Simulation summary

At the r2SCAN meta-GGA level, SrRh2B2 (space group Fddd) shows a unit cell volume (40 atoms) of 603.2 Å³ and a volume per atom of 15.08 Å³.
At the DFT (PBEsol) level, trigonal gallium aluminum phosphide GaAlP2 (space group P3m1, no. 156) shows a unit cell volume of 81.18 Å³ and a number of formula units Z of 1.
According to HSE06 hybrid DFT, tetragonal lanthanum ruthenium telluride La5RuTe4 (space group I4/m, no. 87) has a unit cell volume (Z = 2) of 663.2 Å³.
At the DFT-LDA level, tetragonal calcium nickel silicide CaNi2Si2 (space group I4/mmm, no. 139) shows a unit cell volume (Z = 2) of 144.0 Å³.
At the PBE+D3(BJ) level, trigonal SnZnSSe (space group P3m1, no. 156) shows a unit cell volume (4 atoms) of 107.8 Å³ and a volume per atom of 26.95 Å³.
At the DFT (PBEsol) level, tetragonal IrPtAg2Al4 intermetallic (space group P4mm, no. 99) shows a unit cell volume (Z = 1) of 119.7 Å³ and a volume per atom of 14.96 Å³.
According to rSCAN, YAsO4 (space group P21/c) has a unit cell volume of 131.4 Å³, a number of atoms in the cell of 12 and a volume per atom of 10.95 Å³.
At the r2SCAN meta-GGA level, orthorhombic sodium indium oxide NaInO (space group Cmcm, no. 63) shows a unit cell volume (Z = 4) of 205.6 Å³ and a volume per atom of 17.13 Å³.
At the r2SCAN+rVV10 level, orthorhombic GdHSe2 (space group Cmc21, no. 36) shows a unit cell volume (16 atoms) of 426.9 Å³ and a volume per atom of 26.68 Å³.
At the DFT (PBEsol) level, rhombohedral ordered Sc0.5Al0.5N (space group R-3m, no. 166) shows a unit cell volume (hexagonal axes) of 116.9 Å³, a number of atoms in the cell of 12 and a volume per atom of 9.738 Å³.
According to r2SCAN meta-GGA, orthorhombic ThCu intermetallic (space group Cmcm, no. 63) has a unit cell volume of 181.4 Å³, a number of atoms in the cell of 8 and a volume per atom of 22.68 Å³.
According to HSE06+D3, monoclinic C5H8NO3PSe (space group P21/c, no. 14) has a unit cell volume of 812.1 Å³ and a number of atoms in the cell of 76.
According to DFT (PBEsol), thortveitite-type Sc2Ge2O7 (space group C2/m) has a unit cell volume (22 atoms) of 273.2 Å³.
According to DFT (PBE), tetragonal lead titanium tin oxide PbTi2SnO6 (space group P4/mmm, no. 123) has a unit cell volume (Z = 1) of 124.2 Å³.
At the r2SCAN meta-GGA level, C14 TaCr2 shows a unit cell volume of 164.2 Å³ and a number of atoms in the cell of 12.
At the PET-MAD-S 1.6+D3(BJ) (machine-learned potential) level, monoclinic C4H8N2S2 (space group C2/c, no. 15) shows a unit cell volume of 597.6 Å³ and a number of formula units Z of 4.
According to DFT (PBEsol), monoclinic gadolinium ruthenium oxide GdRuO4 (space group P21/c, no. 14) (remark: not the ground state) has a unit cell volume (Z = 4) of 287.4 Å³ and a volume per atom of 11.97 Å³.
According to SevenNet-0 (machine-learned potential), Nb3B2 (space group P4/mbm) has a unit cell volume of 128.8 Å³, a number of atoms in the cell of 10 and a volume per atom of 12.88 Å³.
According to r2SCAN meta-GGA, orthorhombic LaTiAsO2 (space group Cmcm, no. 63) has a unit cell volume (20 atoms) of 317.4 Å³.
According to PET-OMAD-S (machine-learned potential), cubic Si3C5 (space group P-43m, no. 215) has a unit cell volume (Z = 1) of 73.00 Å³.
At the HSE06 hybrid DFT level, HfCu2 (space group P6/mmm) shows a unit cell volume of 45.52 Å³, a number of formula units Z of 1 and a volume per atom of 15.17 Å³.
At the DFT (PBE) level, monoclinic magnesium pyrosulfate (space group C2/c, no. 15) shows a unit cell volume (40 atoms) of 538.4 Å³.
According to LAK, L12 YPt3 (space group Pm-3m) has a unit cell volume (Z = 1) of 72.28 Å³.
At the DFT (PBE) level, triclinic B7PO12 (space group P1, no. 1) shows a unit cell volume of 587.6 Å³ and a number of atoms in the cell of 20.
At the r2SCAN meta-GGA level, ZnNb6Te8 (space group P-3) shows a unit cell volume (15 atoms) of 367.5 Å³.
At the r2SCAN meta-GGA level, In2O3 (space group C2/m) shows a unit cell volume of 367.3 Å³, a number of atoms in the cell of 30 and a volume per atom of 12.24 Å³.
According to SevenNet-0 (machine-learned potential), monoclinic MnCo4Pt intermetallic (space group P2/m, no. 10) has a unit cell volume of 70.48 Å³ and a number of atoms in the cell of 6.
According to DFT (PBEsol), monoclinic cesium lanthanum lutetium sulfide Cs3La2LuS6 (space group C2/m, no. 12) has a unit cell volume (24 atoms) of 717.5 Å³ and a volume per atom of 29.89 Å³.
At the DFT-LDA level, hexagonal manganese palladium silicide MnPdSi (space group P-62m, no. 189) shows a unit cell volume (9 atoms) of 118.5 Å³ and a volume per atom of 13.17 Å³.
According to r2SCAN meta-GGA, WNiRh6 (space group C2/m) has a unit cell volume (Z = 2) of 217.8 Å³ and a volume per atom of 13.61 Å³.
At the DFT (PBE) level, trigonal Al3PAs2 (space group P3m1, no. 156) shows a unit cell volume of 135.7 Å³ and a number of atoms in the cell of 6.
According to PET-OMAD-S (machine-learned potential), monoclinic Mg4VPAs6 (space group Cm, no. 8) has a unit cell volume (24 atoms) of 588.0 Å³.